{"formula": "ordered MgHfSb0.5As0.5", "sg": "Cmcm", "xc": "r2SCAN+rVV10", "remark": "doubtful: it includes the strain energy of another functional's geometry", "formation energy [eV/atom]": -0.54}
{"formula": "film of P63/mcm Sc5Ge3 (0001) on R-3m Bi2Se3 (0001)", "xc": "r2SCAN+rVV10 with HSE06 band edges", "remark": "this method failed a lab check: a barrier's change between two metals on one substrate", "Schottky barrier Φp [eV]": 0.77}